Computed values

La₂Cu₄AgSn₃ [#115]
functional: DFT (r2SCAN)
La 5d partial density of states at the Fermi level per eV per La atom: 0.68
La 4f partial density of states at the Fermi level per eV per La atom: 0.091
Cu 3d partial density of states at the Fermi level per eV per Cu atom: 0.093
Ag 4d partial density of states at the Fermi level per eV per Ag atom: 0.042
Sn 5s partial density of states at the Fermi level per eV per Sn atom: 0.023
Sn 5p partial density of states at the Fermi level per eV per Sn atom: 0.36

LaNiF5 [C2/c]
functional: r2SCAN+U
linear pressure coefficient of E_g: 16.6 meV/GPa
calculated derivative of the band gap with respect to ln V: -1.35 eV
calculated change in the smallest direct energy gap per unit volumetric strain: -1.54 eV
normalized volume derivative of the magnetic moment, (V/M)(dM/dV): 0.02
modulus of hydrostatic compression: 81.3 GPa

V(SeO₃)₂ [#14], 300 K
functional: r2SCAN+U
median mean free path Λ of thermal energy carriers: 27 nm
median phonon group velocity (heat-carrying modes): 2.5 km s⁻¹
median lifetime of heat-carrying phonons: 11 ps

CdHg₂Se₂Te (100) [#36], 6.6 Å thick film
functional: DFT (PBEsol)
E_vac − E_VBM: 5.5 eV

KYS₂(10-14) [R-3m] deposited on InPO₄(112) [Cmcm]
functional: r2SCAN+rVV10 with HSE06 band edges
ΔE_v (KYS₂ relative to InPO₄): 2.01 eV
ΔE_c (KYS₂ relative to InPO₄): 0.735 eV

PbSiTe₂ [#6]
functional: r2SCAN+rVV10
K_0: 35 GPa

CaSc2In9 [P4/mmm]
functional: DFT (r2SCAN)
Ca 3d partial density of states at the Fermi level per eV per Ca atom: 0.41
Sc 3d partial density of states at the Fermi level per eV per Sc atom: 0.79
In 5s partial density of states at the Fermi level per eV per In atom: 0.12
In 5p partial density of states at the Fermi level per eV per In atom: 0.28

K₂Li₂HfS₄ [#12], shear strain of +3.38% between the [010] and [001] directions
functional: r2SCAN+rVV10+SOC
remark: doubtful
electron effective mass m*: 0.56 mₑ

NaMgScF₆ [#163]
functional: DFT (r2SCAN)
ΔH_f: -3.8 eV/atom

SrMg [#63]
functional: the learned potential PET-MAD, at its own relaxed structure and not DFT's
equilibrium volume predicted by a machine-learned interatomic potential: 38.76 Å^3/atom
E_f (MLIP energies, MLIP-relaxed geometries): -0.013 eV/atom
formation energy with respect to competing phases, with relaxations and energies from the same ML interatomic potential: 82 meV per atom

CaBeO2 [P212121]
functional: DFT (r2SCAN)
G-modulus: 62 GPa
Young's modulus: 163 GPa

ZnAuF5 [P-1], electrons
functional: r2SCAN + SOC
S (600 K, doping 1e+18 cm⁻³): -779 μV K⁻¹
S (600 K, doping 1e+19 cm⁻³): -580 μV K⁻¹
S (600 K, doping 1e+20 cm⁻³): -383 μV K⁻¹
S (600 K, doping 1e+21 cm⁻³): -191 μV K⁻¹

PtZn₂ [#164]
functional: vdW-DF3-opt1
D(E) averaged from about 0.2 eV below to about 0.2 eV above E_F: 0.417 states/eV per atom

Y2O2IBr [P4mm]
functional: r2SCAN+rVV10
layer thickness between outermost atomic planes: 5.77 Å
monolayer strain on release from the crystal: -0.2 %
repeat distance per layer in the bulk: 8.73 Å
distance of closest approach between atoms of different layers: 4.06 Å

BiFe(SeO₃)₃ (001) [#19], terminated by Se over O
functional: r2SCAN+U
surface energy σ: 0.3 J m⁻²

Hf₂Ni₉Zn [#123]
functional: r2SCAN + SOC
spin magnetization μ₀M: 0.10 T

K₃(B₁₂H₁₂)Br [#166], holes
functional: r2SCAN + SOC
S (300 K, doping 1e+18 cm⁻³): 716 μV K⁻¹
S (300 K, doping 1e+19 cm⁻³): 517 μV K⁻¹
S (300 K, doping 1e+20 cm⁻³): 320 μV K⁻¹
S (300 K, doping 1e+21 cm⁻³): 126 μV K⁻¹

SrMgInZn [#160], keeping the SrMgAgZn lattice
functional: DFT (r2SCAN)
D(E) averaged from about 0.2 eV below to about 0.2 eV above E_F: 0.559 states/eV per atom
⟨v_F⟩: 5.099 10⁵ m/s
ħω_p (directional average): 4.325 eV
ab-plane unscreened plasma frequency: 4.578 eV
Drude plasma frequency for light polarized along c: 3.768 eV
directionally averaged resistivity–mean free path product: 16.93 10⁻¹⁶ Ω m²

PO₂ [#11]
functional: r2SCAN+rVV10
area-normalized exfoliation energy: 20.0 meV Å⁻²
exfoliation energy: 48 meV per atom
single-layer ionisation potential: 7.39 eV
monolayer electron affinity: 1.92 eV

Ba2MnGaSe5 [Cmc21]
functional: r2SCAN+rVV10
magnetic moment: 0.4 μ_B/atom

Mg2CdSeS2 [Cmc21]
functional: r2SCAN and r2SCAN+rVV10
remark: signs depend on the cell's orientation
electronic part of the linear electro-optic coefficient r42: 0.54 pm/V
electronic part of the linear electro-optic coefficient r23: 0.55 pm/V
electronic part of the linear electro-optic coefficient r33: -0.87 pm/V
electronic part of the linear electro-optic coefficient r51: 0.48 pm/V
electronic part of the linear electro-optic coefficient r13: 0.49 pm/V

Sr₂ZnWO₆ (strontium zinc tungstate) [#225]
functional: DFT (r2SCAN)
⟨V_Bader⟩(Sr): 16.2 Å³
⟨V_Bader⟩(Zn): 8.1 Å³
⟨V_Bader⟩(W): 8.3 Å³
⟨V_Bader⟩(O): 12.8 Å³

Na2InH5 [P4/mmm]
functional: hybrid DFT (HSE06)
atomic volume: 15 Å^3/atom

Sr₂PbGe₂ [#65]
functional: DFT (r2SCAN)
atomic volume: 29 Å^3/atom